With r²SCAN+SOC, we obtain for the rhombohedral SnSb₃ (101̄1) surface (space group R3̄m, rhombohedral) (thickness t = 12.3 Å) (remark: doubtful: it includes the strain energy of another functional's geometry) a surface formation energy of 0.33 J/m^2.
With DFT (r2SCAN), we obtain for the orthorhombic YMg₅Rh (010) surface (space group Cmcm, orthorhombic) (terminated by half a plane of Mg over 2 Mg and Y) a surface formation energy of 0.93 J/m^2.
With SOGGA, we obtain for the hexagonal Ta₂AgAl₃ (101̄0) surface (space group P6₃/mmc, hexagonal) (thickness t = 9.0 Å) (remark: doubtful: it includes the strain energy of another functional's geometry) a surface formation energy of 2.31 J/m^2.
With DFT (r2SCAN), we obtain for the (10-13) surface of AlB2-type MgB2 (space group P6/mmm) a surface formation energy of 2.00 J/m^2.
Calculations on the tetragonal NbFeNi₂ (100) surface (space group I4/mmm, tetragonal) (thickness t = 9.0 Å) with DFT (PBEsol) yield a surface formation energy of 2.74 J/m^2.
With DFT (PBEsol), we obtain for the orthorhombic Zr₃GaC (023) surface (space group Cmcm, orthorhombic) a surface formation energy of 2.06 J/m^2.
With r²SCAN+rVV10, we obtain for the (10-1) surface of TaSe3 (space group P21/m) (ending in Se over Se and Se) a surface formation energy of 0.20 J/m^2.
Calculations on the monoclinic TiTa₂Nb₆ (001) surface (space group C2/m, monoclinic) (thickness t = 15.1 Å) with DFT (r2SCAN) yield a surface formation energy of 2.68 J/m^2.
Calculations on the (111) surface of VS2 (space group I-4m2) with DFT (r2SCAN) (remark: perhaps lowered by a distortion) yield a surface formation energy of 0.26 J/m^2.
Calculations on the trigonal LiY₆Al₃S₁₄ (112̄1) surface (space group P3, trigonal) with r²SCAN+rVV10 yield a surface formation energy of 0.87 J/m^2.
With DFT (PBEsol), we obtain for the tetragonal TiNb (001) surface (space group P4/nmm, tetragonal) (thickness t = 6.4 Å) a surface formation energy of 1.70 J/m^2.
Calculations on the tetragonal Ni₄GaO₈ (001) surface (space group I4̄m2, tetragonal) with DFT (r2SCAN) yield a surface formation energy of 0.44 J/m^2.
Calculations on the hexagonal NbAu₂ (0001) surface (space group P6/mmm, hexagonal) (terminated by half a plane of Nb over 2 Au) with DFT (r2SCAN) yield a surface formation energy of 1.63 J/m^2.
With DFT (r2SCAN), we obtain for the rhombohedral Ca₂Fe₆O₁₁ (202̄5) surface (space group R3̄m, rhombohedral) (remark: may be polar) a surface formation energy of 0.94 J/m^2.
Calculations on the (010) surface of Ca3CdO4 (space group Cmmm) with DFT (r2SCAN) yield a surface formation energy of 0.78 J/m^2.
Calculations on the chalcopyrite lithium indium telluride (101) surface with r²SCAN+rVV10 yield a surface formation energy of 0.45 J/m^2.